[DFT-PBE] TlHgCl3 (No. 62) (remark: it relaxed far from the starting structure): unit-cell volume (20 atoms) = 654.8 Å³
[PET-OMat-S (machine-learned potential)] BaZrN2 (No. 122): unit-cell volume = 321.8 Å³, number of atoms in the cell = 16
[PBE+D3(BJ)] CdI2-type magnesium chloride: unit-cell volume (Z = 1) = 66.58 Å³, volume per atom = 22.19 Å³
[DFT-HSE06] MgCuPtZn3 (No. 38): unit-cell volume (12 atoms) = 190.3 Å³
[GFN1-xTB (tight binding)] beta-silver iodide (No. 186): unit-cell volume = 143.9 Å³, number of atoms in the cell = 4
[r2SCAN+rVV10] ZrSb (No. 194): unit-cell volume (Z = 4) = 198.0 Å³, volume per atom = 24.75 Å³
[DFT-HSE06] Mg2ZrTi (No. 99): unit-cell volume = 85.52 Å³, number of formula units Z = 1, volume per atom = 21.38 Å³
[r2SCAN+rVV10] Cs2LiPuAt6 (Fm-3m): unit-cell volume = 1861 Å³, number of formula units Z = 4, volume per atom = 46.52 Å³
[DFT-r2SCAN] AlPSeS3 (No. 1): unit-cell volume = 143.0 Å³, number of atoms in the cell = 6, volume per atom = 23.84 Å³
[MACE-MPA-0 (machine-learned potential)] Mo2Co3NiSi6 (Pm): unit-cell volume = 165.8 Å³, number of formula units Z = 1
[DFT-r2SCAN] SrGe2S5 (No. 43): unit-cell volume = 1523 Å³, number of atoms in the cell = 64, volume per atom = 23.79 Å³
[DFT-r2SCAN] Cd2GeTe4 (I-42m): unit-cell volume = 497.6 Å³, number of atoms in the cell = 14, volume per atom = 35.54 Å³